Calculated properties

- Y2Rh3Ga (R-3m): r2SCAN meta-GGA (remark: metallic, and in good metals electrons carry most of the heat) electronic thermal conductivity by Wiedemann Franz at 300 K 29 W/(m K), bulk over shear modulus 2.73, longitudinal sound speed 4.92 km/s, transverse sound speed 2.44 km/s, mean sound speed 2.74 km/s, Debye temperature 313 K, minimum lattice thermal conductivity 0.80 W/(m K)
- Rh3V2O10 (P21/c, No. 14), double counting: following, bands: r2scan, kelvin: 600: r²SCAN+DMFT at 600 K, paramagnetic paramagnet's gap by DMFT 0.0 eV, electronic heat capacity coefficient γ by DMFT, per formula unit 14.6 mJ/(mol K²)
- CoTeBr (Pmmn, No. 59), nanosheet, 1-layer slab: r2SCAN meta-GGA density of states within about 0.2 eV of the Fermi level 0.285 states/eV per atom, spin polarisation near the Fermi level 15.84 %, largest spin moment on one atom 0.335 μB
- PtSc7Cl12 (R-3, No. 148): r2SCAN meta-GGA net spin moment (with spin-orbit coupling) 1.00 μB per formula unit
- RbWF6 (R-3, No. 148): PET-OMat-S (machine-learned potential) lowest optical phonon at the zone centre (negative if imaginary) 58.94 cm⁻¹
- La2Si2O7 (011) [P21/c] grown on NdRhO3 (100) [Pnma]: r²SCAN+rVV10 work of separation 1.10 J/m², shortest distance across 2.38 Å, interface dipole -0.831 eV
- CoGa2O4 (Imma, No. 74): r²SCAN+U elastic constant (C11) 326 GPa, elastic constant (C12) 109 GPa, elastic constant (C13) 163 GPa, elastic constant (C22) 347 GPa, elastic constant (C23) 165 GPa, elastic constant (C33) 301 GPa
- Heusler Ni2ZnGe: r2SCAN meta-GGA colour CIELAB (L*) 71, colour CIELAB (a*) -5, colour CIELAB (b*) -6, colour CIELAB (C*) 8